Computed values

rhombohedral Ba2Mg7 [#166] by r2SCAN -> second-order elastic constant C11 42.2 GPa, second-order elastic constant C12 17.1 GPa, second-order elastic constant C13 16.4 GPa, second-order elastic constant C33 53.6 GPa, second-order elastic constant C44 17.2 GPa, second-order elastic constant C14 -0.3 GPa
monoclinic SrY2Si3O10 [#11] by r2SCAN -> second-order elastic constant C11 168 GPa, second-order elastic constant C12 65.9 GPa, second-order elastic constant C13 64.8 GPa, second-order elastic constant C22 124 GPa, second-order elastic constant C23 54.3 GPa, second-order elastic constant C33 221 GPa
Sc4PtGa3 [Pmm2] by r2SCAN -> second-order elastic constant C11 106 GPa, second-order elastic constant C12 83.7 GPa, second-order elastic constant C13 59.6 GPa, second-order elastic constant C22 154 GPa, second-order elastic constant C23 58.7 GPa, second-order elastic constant C33 183 GPa
La3Ni2As2N3 [I4/mmm] by r2SCAN -> second-order elastic constant C11 208 GPa, second-order elastic constant C12 80.1 GPa, second-order elastic constant C13 95.6 GPa, second-order elastic constant C33 292 GPa, second-order elastic constant C44 75.5 GPa, second-order elastic constant C66 56.3 GPa
triclinic PrMoO4Br [#2] by r2SCAN -> second-order elastic constant C24 5.8 GPa, second-order elastic constant C25 -1.3 GPa, second-order elastic constant C26 -4.5 GPa, second-order elastic constant C34 9.6 GPa, second-order elastic constant C35 3.6 GPa, second-order elastic constant C36 -7.1 GPa
tetragonal ScPd6Bi [#123] by r2SCAN -> second-order elastic constant C11 214 GPa, second-order elastic constant C12 124 GPa, second-order elastic constant C13 121 GPa, second-order elastic constant C33 204 GPa, second-order elastic constant C44 66.8 GPa, second-order elastic constant C66 69.6 GPa
monoclinic C16H17ClO2Sn [#9] by r2SCAN+rVV10 -> second-order elastic constant C44 7.1 GPa, second-order elastic constant C55 6.3 GPa, second-order elastic constant C66 3.8 GPa, second-order elastic constant C15 -1.9 GPa, second-order elastic constant C25 -2.0 GPa, second-order elastic constant C35 -1.5 GPa
Bi2NiInO6 [Pc] by r2SCAN+U -> second-order elastic constant C44 67.3 GPa, second-order elastic constant C55 69.7 GPa, second-order elastic constant C66 48.5 GPa, second-order elastic constant C15 -2.2 GPa, second-order elastic constant C25 -3.9 GPa, second-order elastic constant C35 4.4 GPa
triclinic Zn2Mn9O13 [#2] by r2SCAN+U -> second-order elastic constant C24 -3.1 GPa, second-order elastic constant C25 1.4 GPa, second-order elastic constant C26 -47.2 GPa, second-order elastic constant C34 -0.7 GPa, second-order elastic constant C35 3.8 GPa, second-order elastic constant C36 -35.9 GPa
monoclinic Zr2TiSnO8 [#3] by r2SCAN -> second-order elastic constant C46 -2.7 GPa
trigonal LiPdAlF6 [#163] by r2SCAN -> second-order elastic constant C11 146 GPa, second-order elastic constant C12 60.8 GPa, second-order elastic constant C13 69.7 GPa, second-order elastic constant C33 124 GPa, second-order elastic constant C44 60.5 GPa, second-order elastic constant C15 20.0 GPa
Mg4PdGa [I422] by r2SCAN -> second-order elastic constant C11 77.6 GPa, second-order elastic constant C12 69.0 GPa, second-order elastic constant C13 40.6 GPa, second-order elastic constant C33 120 GPa, second-order elastic constant C44 37.0 GPa, second-order elastic constant C66 37.0 GPa